Simulation summary

Within r²SCAN, amorphous Co57Ni32Zr11 (remark: a learned potential made the glass) is found to have a mass density ρ$_{m}$ of 8.606 g/cm3 and a formation energy per atom of -0.017 eV/atom.
Within r²SCAN, orthorhombic Al2 O4 Pb1 (Ama2) is found to have a mass per unit volume of 5.42 g/cm3, an energy above the lowest-energy combination of other phases of 5 meV atom⁻¹ and a cohesive energy of the solid of 5.76 eV/atom. In the lab, Al2 O4 Pb1 (P21) shows a density of 5640 kg/m³.
Within r²SCAN, cubic Gd2 Hg1 S4 (Fd$\bar{3}$m) is found to have a mass per unit volume of 5.82 g/cm3, an energy above the lowest-energy combination of other phases of 37 meV atom⁻¹ and a cohesive energy of the solid of 4.61 eV/atom.
Within r2SCAN+rVV10, monoclinic Bi1 F1 Ni1 O2 (Cc) is found to have a mass per unit volume of 8.46 g/cm3, an energy above the lowest-energy combination of other phases of 91 meV atom⁻¹ and a cohesive energy of the solid of 4.41 eV/atom.
Within r2SCAN+rVV10, monoclinic In1 Sn1 Te3 (C2/m) is found to have a mass per unit volume of 6.29 g/cm3.
cubic Ge3 N4 (P$\bar{4}$3m) was studied in r²SCAN, where its mass per unit volume equals 5.57 g/cm3 and its cohesive energy of the solid equals 4.38 eV/atom. Experimentally, Ge3 N4 (phase not stated) has a density of 5.25 g/cm³ (300 K).
Cs2MnCl4F2 (I4/mmm) was studied in r2SCAN+U+rVV10, where its mass per unit volume equals 3.51 g/cm3.
Within r²SCAN, orthorhombic Ge1 Ni1 U1 (Pnma) is found to have a mass per unit volume of 11.41 g/cm3, an energy above the lowest-energy combination of other phases of -61 meV atom⁻¹, a cohesive energy of the solid of 5.19 eV/atom and a DOS at E$_{F}$ of 0.67 per eV per atom.
trigonal Cu1 In1 O1 (P3) was studied in r²SCAN, where its mass per unit volume equals 7.91 g/cm3, its energy above the lowest-energy combination of other phases equals 93 meV atom⁻¹, its cohesive energy of the solid equals 3.99 eV/atom and its DOS at E$_{F}$ equals 0.14 per eV per atom.
Within r²SCAN, Ni5ZrO4(BO3)2 (Pmc21) is found to have a mass per unit volume of 5.33 g/cm3, an energy above the lowest-energy combination of other phases of 48 meV atom⁻¹ and a cohesive energy of the solid of 5.82 eV/atom.
Within r2SCAN+U, triclinic Ba16 Co15 Ga1 O48 (P$\bar{1}$) is found to have a mass per unit volume of 6.07 g/cm3 and an energy above the lowest-energy combination of other phases of 13 meV atom⁻¹.
Within rev-vdW-DF2, TaW2S4Se2 (P3m1) is found to have a mass per unit volume of 7.777 g/cm3, a mean nearest-neighbor separation of 2.480 Å, a unit-cell edge length a of 3.257 Å and a ⟨d$_{NN}$⟩ (W site, 6-fold coordination) of 2.435 Å.
Within r²SCAN, trigonal Ba3 Mn1 Nb2 O9 (P$\bar{3}$m1) is found to have a mass per unit volume of 6.29 g/cm3, an energy above the lowest-energy combination of other phases of -46 meV atom⁻¹ and a cohesive energy of the solid of 6.26 eV/atom. Experiment gives it a density of 6.337 g/cm³ (perovskite, theoretical density from lattice constants).
Ba6ZnIn5 (Cmmm) was studied in r²SCAN, where its mass per unit volume equals 5.32 g/cm3.
tetragonal Au1 La2 Sb4 (P$\bar{4}$m2) was studied in r²SCAN, where its mass per unit volume equals 7.79 g/cm3, its energy above the lowest-energy combination of other phases equals 24 meV atom⁻¹, its cohesive energy of the solid equals 4.01 eV/atom and its DOS at E$_{F}$ equals 0.43 per eV per atom.
Within r²SCAN, monoclinic Cu1 O6 P2 (C2/c) is found to have a mass per unit volume of 3.42 g/cm3, an energy above the lowest-energy combination of other phases of -27 meV atom⁻¹ and a cohesive energy of the solid of 5.05 eV/atom.
Within r²SCAN, trigonal Co1 Pd1 Pt1 (P3m1) is found to have a mass per unit volume of 14.27 g/cm3, an energy above the lowest-energy combination of other phases of 50 meV atom⁻¹, a cohesive energy of the solid of 4.89 eV/atom and a DOS at E$_{F}$ of 0.86 per eV per atom.
Within r2SCAN+U+rVV10, orthorhombic Cl1 I2 Ti1 (Amm2) (remark: elastically unstable) is found to have a mass per unit volume of 4.11 g/cm3.
hexagonal Cu3 Si1 (P6$_{3}$/mmc) was studied in r²SCAN, where its mass per unit volume equals 7.80 g/cm3, its energy above the lowest-energy combination of other phases equals 24 meV atom⁻¹, its cohesive energy of the solid equals 4.14 eV/atom and its DOS at E$_{F}$ equals 0.25 per eV per atom.
cubic MoC (Fm-3m) was studied in r²SCAN, where its mass per unit volume equals 8.65 g/cm3, its cohesive energy of the solid equals 6.46 eV/atom and its DOS at E$_{F}$ equals 0.583 per eV per atom. As measured, it has a density of 9.15 g/cm³ (fcc).
tetragonal Er1 Ge3 Ir1 (I4mm) was studied in GGA-PBEsol, where its mass per unit volume equals 10.20 g/cm3, its mean nearest-neighbor separation equals 2.545 Å, its unit-cell edge length a equals 4.337 Å, its lattice parameter c equals 9.993 Å and its mean separation ⟨d⟩ between germanium and its 4 closest neighbors equals 2.562 Å.
amorphous Si48Sr29Ta23 oxynitride with 32% N was studied in a learned potential, where its ρ$_{mass}$ equals 4.606 g/cm3, its atom density equals 68.150 atoms/nm³ and its average cation coordination equals 5.138.
orthorhombic Ba1 Mo1 O6 Sn1 (Pna2$_{1}$) was studied in r²SCAN, where its mass per unit volume equals 5.93 g/cm3, its energy above the lowest-energy combination of other phases equals 153 meV atom⁻¹ and its cohesive energy of the solid equals 5.42 eV/atom.
Within r2SCAN+rVV10, rhombohedral Ba3 Na1 O6 Sb1 (R$\bar{3}$c) is found to have a mass per unit volume of 6.02 g/cm3, an energy above the lowest-energy combination of other phases of -105 meV atom⁻¹ and a cohesive energy of the solid of 5.11 eV/atom.
Within GGA-PBEsol, monoclinic Mo2 Na2 O7 (C2/m) is found to have a mass per unit volume of 3.38 g/cm3 and an energy above the lowest-energy combination of other phases of 24 meV atom⁻¹. Experimentally, Mo2 Na2 O7 (orthorhombic, Cmce) has a density of 3.53 g/cm³.
monoclinic Bi1 O5 Ta1 (Cc) was studied in r²SCAN, where its mass per unit volume equals 8.75 g/cm3, its energy above the lowest-energy combination of other phases equals 164 meV atom⁻¹ and its cohesive energy of the solid equals 5.41 eV/atom.
Within r2SCAN+rVV10, orthorhombic As1 Ga1 Si1 (Imm2) is found to have a mass per unit volume of 4.41 g/cm3, an energy above the lowest-energy combination of other phases of 58 meV atom⁻¹ and a cohesive energy of the solid of 3.87 eV/atom.
Within r²SCAN, Cs3TlPb2(CO3)2AtF3 (P-6m2) is found to have a mass per unit volume of 5.80 g/cm3 and an energy above the lowest-energy combination of other phases of 23 meV atom⁻¹.
Within r²SCAN, tetragonal Cd1 Cu2 S4 Ti1 (I$\bar{4}$) is found to have a mass per unit volume of 4.29 g/cm3 and a cohesive energy of the solid of 4.03 eV/atom.
CrCl2 (Cmc21) was studied in HSE06+D3 (remark: not the ground state), where its mass per unit volume equals 2.871 g/cm3, its mean nearest-neighbor separation equals 2.387 Å, its unit-cell edge length a equals 3.465 Å, its lattice constant b equals 7.069 Å, its lattice parameter c equals 11.61 Å and its ⟨d$_{NN}$⟩ (Cl site, 2-fold coordination) equals 2.387 Å. When CrCl2 (Pnnm) is measured, the density is 2.88 g/cm³ (298 K).
Within r²SCAN, tetragonal Cu1 Mo1 Ti2 (P4/mmm) is found to have a mass per unit volume of 7.03 g/cm3, an energy above the lowest-energy combination of other phases of 8 meV atom⁻¹, a cohesive energy of the solid of 4.85 eV/atom and a DOS at E$_{F}$ of 0.91 per eV per atom.
Within r2SCAN+U+rVV10, triclinic BaFe$_{2}$O$_{3}$(OH)$_{2}$·7H$_{2}$O (P$\bar{1}$) is found to have a mass per unit volume of 2.63 g/cm3 and an energy above the lowest-energy combination of other phases of 53 meV atom⁻¹.